When RbAgZnS₂ (C2/c) is calculated with PET-OMat-S (machine-learned potential), the cell volume is 493.2 Å³, the number of formula units Z is 4 and the volume per atom is 24.66 Å³.
We ran HSE06+D3 on BaAg₂Te₂ (Pnma) and found that its cell volume is 566.2 Å³ and its number of formula units Z is 4.
We ran HSE06 hybrid DFT on BaBiN₃ (Pm-3m) and found that its cell volume (5 atoms) is 82.20 Å³ and its volume per atom is 16.44 Å³.
We ran r2SCAN meta-GGA on ScPdGa₄ (Cmcm) and found that its cell volume is 409.2 Å³, its number of atoms in the cell is 24 and its volume per atom is 17.05 Å³.
We ran PBEsol+D3(BJ) on AgInTeS (I2₁2₁2₁) and found that its cell volume is 431.3 Å³, its number of atoms in the cell is 16 and its volume per atom is 26.95 Å³.
We ran r2SCAN meta-GGA on HfTiZnN (Cmcm) and found that its cell volume (Z = 4) is 218.4 Å³.
We ran DFT (PBEsol) on chalcopyrite AgGaS₂ (I-42d) and found that its cell volume (16 atoms) is 339.6 Å³.
We ran r2SCAN meta-GGA on La₃O₄Te (P4/mmm) and found that its cell volume is 169.4 Å³, its number of formula units Z is 1 and its volume per atom is 21.17 Å³.
When Cd₂(C₄O₄)(OH)₂ (Pbca) is calculated with r²SCAN+rVV10, the cell volume is 627.8 Å³ and the number of atoms in the cell is 56.
We ran r²SCAN+rVV10 on Hg₃AsSe₄Br (P6₃mc) and found that its cell volume is 493.6 Å³, its number of formula units Z is 2 and its volume per atom is 27.42 Å³.
When Ga₂AlN₃ (I-4m2) is calculated with PET-OMat-S+D3(BJ) (machine-learned potential), the cell volume is 133.6 Å³, the number of formula units Z is 2 and the volume per atom is 11.14 Å³.
When Co2InSn2Pb (Cmmm) is calculated with DFT (PBEsol), the cell volume is 439.7 Å³ and the number of atoms in the cell is 24.
When K₂Hg₃Se₄ (Pbcn) is calculated with r²SCAN+rVV10, the cell volume (36 atoms) is 1043 Å³.
When RuIn₃Al₈Sb₁₂ (P1) is calculated with r²SCAN+rVV10, the cell volume (24 atoms) is 722.4 Å³.
We ran PET-OMat-S (machine-learned potential) on Fe₂Mn (Cmcm) and found that its cell volume is 134.1 Å³ and its number of atoms in the cell is 12.
When In₂Ga₂SSe₃ (P3m1) is calculated with PET-MAD-S 1.6+D3(BJ) (machine-learned potential), the cell volume is 207.6 Å³ and the number of formula units Z is 1.
When GdGa₃O₆ (R3) is calculated with r2SCAN meta-GGA, the cell volume (hexagonal axes, 30 atoms) is 321.4 Å³.
We ran r2SCAN meta-GGA on LaMg₅Zn₂ (Immm) and found that its cell volume (Z = 2) is 365.1 Å³.
We ran r2SCAN meta-GGA on K₂WO₄ (C2/m) and found that its cell volume is 511.6 Å³ and its number of formula units Z is 4.
We ran MACE-MPA-0 (machine-learned potential) on Ti4C2SSe (P-6m2) and found that its cell volume is 104.2 Å³ and its number of formula units Z is 1.
We ran PET-OMat-S (machine-learned potential) on PbHg2SSe2 (P-3m1) and found that its cell volume is 151.6 Å³ and its number of atoms in the cell is 6.
We ran r2SCAN meta-GGA on CmO2 (Fm-3m) and found that its cell volume (12 atoms) is 158.3 Å³.
When Si₅GeN₈ (I-4) is calculated with DFT (PBEsol), the cell volume is 276.5 Å³ and the number of atoms in the cell is 28.
When cubic perovskite SrTaO₃ is calculated with r²SCAN+rVV10, the cell volume (5 atoms) is 65.05 Å³.
When MgMnBr₅ (P1) is calculated with r²SCAN+rVV10, the cell volume (7 atoms) is 193.5 Å³.
When Mg₂AsN₃ (Cmc2₁) is calculated with HSE06 hybrid DFT, the cell volume (24 atoms) is 285.8 Å³.
When LaRuBN (P4/nmm) is calculated with optPBE-vdW, the cell volume (Z = 2) is 113.9 Å³.
We ran HSE06 hybrid DFT on Na₂SnGeI₆ (R3) (remark: doubtful: this method may have relaxed the cell to another structure than the given one) and found that its cell volume (hexagonal axes) is 1253 Å³, its number of formula units Z is 3 and its volume per atom is 41.78 Å³.
We ran PET-OMAD-S (machine-learned potential) on Ru₃Sb₄ (C2/m) and found that its cell volume (14 atoms) is 272.3 Å³.
We ran r2SCAN meta-GGA on KBaSF (P4/nmm) and found that its cell volume (8 atoms) is 204.7 Å³.
When Li₆CdCl₈ (Fm-3m) is calculated with DFT (PBE), the cell volume (60 atoms) is 1147 Å³.
When wurtzite BP is calculated with RPBE, the cell volume (Z = 2) is 48.27 Å³ and the volume per atom is 12.07 Å³.